Formula & Space group & Functional & Remark & Result \\
\hline
NiAs-type BaO & P6₃/mmc & BEEF-vdW & - & unit cell volume 85.09 Å³; number of formula units Z 2 \\
Rb₂V₂BrCl₅ & Amm2 & r2SCAN meta-GGA & not the ground state; doubtful: the run may have ended in a false, metastable or unconverged electronic or spin state & cell volume V 518.9 Å³; number of atoms in the cell 20 \\
MgSc2SiO6 & P-6m2 & SevenNet-0 (machine-learned potential) & - & unit cell volume (Z = 1) 110.6 Å³; volume per atom 11.06 Å³ \\
CsYTe₂ (cesium yttrium telluride) & P3̄m1 & DFT (PBEsol) & - & unit cell volume (Z = 1) 153.2 Å³ \\
MgCdTe₂ (magnesium cadmium telluride) & Pmc2₁ & DFT-LDA & - & cell volume 264.3 Å³; number of formula units Z 2 \\
CsCd₄Fe₅S₁₂ (cesium cadmium iron sulfide) & P1 & r2SCAN meta-GGA & - & unit cell volume 530.0 Å³; number of formula units Z 1; volume per atom 24.09 Å³ \\
Ta₃AgSi (tantalum silver silicide) & P4/mbm & r2SCAN meta-GGA & - & cell volume 348.8 Å³; number of atoms in the cell 20 \\
Ca5SnCl12 & C2/m & r2SCAN+rVV10 & - & unit cell volume 998.3 Å³; number of atoms in the cell 36 \\
WSTe & R3m & HSE06+D3 & - & cell volume (hexagonal axes) 384.4 Å³; number of atoms in the cell 18; volume per atom 21.35 Å³ \\
ZrCo₃B₂ (zirconium cobalt boride) & P6/mmm & r2SCAN meta-GGA & - & unit-cell volume (Z = 1) 60.84 Å³ \\
Zn₄SSe₂Te & P3m1 & PET-MAD-S 1.6 (machine-learned potential) & - & cell volume V 186.8 Å³; number of atoms in the cell 8 \\
CuAg₂InP₂O₈ & C2/m & HSE06 hybrid DFT & - & volume of the conventional unit cell (28 atoms) 347.1 Å³; volume per atom 12.40 Å³ \\
CsNa₂LiF₄ (cesium sodium lithium fluoride) & Cmcm & r2SCAN meta-GGA & - & unit cell volume 475.2 Å³; number of atoms in the cell 32 \\
TlPS₂Se₂ & C2 & TM & - & volume of the unit cell 314.2 Å³; number of formula units Z 2 \\
Pb₂TiVO₆ (lead titanium vanadium oxide) & P4/mmm & DFT (PBE) & - & conventional cell volume 122.4 Å³; number of formula units Z 1 \\
In₅Al₂As₄Bi₃ & R3m & DFT (PBEsol) & - & unit cell volume (hexagonal axes, Z = 3) 1280 Å³ \\
Fe-Ni-Pd-Au compound Fe₂NiPd₄Au & P4/mmm & r2SCAN meta-GGA & - & conventional cell volume 113.4 Å³; number of formula units Z 1 \\
Ag₃AsSe₄ & P4̄3m & r2SCAN meta-GGA & - & unit cell volume (8 atoms) 209.4 Å³ \\
BaLa2Ir & R-3m & DFT (PBEsol) & - & unit-cell volume (hexagonal axes) 461.5 Å³; number of atoms in the cell 12 \\
ZrO2 & P42/nmc & optB88-vdW & - & volume of the unit cell 68.38 Å³; number of formula units Z 2 \\
LaYO₂Se & I4mm & r2SCAN meta-GGA & - & volume of the conventional unit cell 191.6 Å³; number of formula units Z 2; volume per atom 19.16 Å³ \\
Nb₂Co₂AlSb (niobium cobalt aluminum antimonide) & P4̄m2 & r2SCAN meta-GGA & - & unit cell volume 98.94 Å³; number of atoms in the cell 6 \\
tetragonal BaTiO3 & P4mm & rev-vdW-DF2 & - & conventional cell volume 66.18 Å³; number of atoms in the cell 5; volume per atom 13.24 Å³ \\
Ag₂Hg₂P₂Se₅S₃ & P1 & DFT-LDA & - & conventional cell volume (14 atoms) 311.8 Å³ \\
Ti₄C₃O & Pm3̄m & DFT (PBEsol) & - & unit-cell volume 78.03 Å³; number of formula units Z 1 \\
Mn₂Ge (manganese germanide) & P6₃/mmc & r2SCAN meta-GGA & - & unit cell volume 86.58 Å³; number of formula units Z 2 \\
ScRbO₂ (scandium rubidium oxide) & R3̄m & PET-OMAD-S (machine-learned potential) & - & cell volume V (hexagonal axes, Z = 3) 195.1 Å³ \\
Nb-Pt-Pd compound NbPtPd₄ & Cmmm & PET-MAD-S 1.6 (machine-learned potential) & - & conventional cell volume (12 atoms) 184.6 Å³ \\
LaOBr & R-3m & vdW-DF3-opt2 & - & volume of the conventional unit cell (hexagonal axes, 18 atoms) 432.7 Å³ \\
B₄ON₃F & Pnma & r2SCAN+rVV10 & - & unit cell volume (36 atoms) 333.7 Å³ \\
Sc-Rh compound Sc₂Rh & Fddd & r2SCAN meta-GGA & - & unit cell volume (48 atoms) 960.5 Å³; volume per atom 20.01 Å³ \\
GeTi₂O₆ & C222 & DFT (PBE) & - & volume of the conventional unit cell 345.7 Å³; number of atoms in the cell 18 \\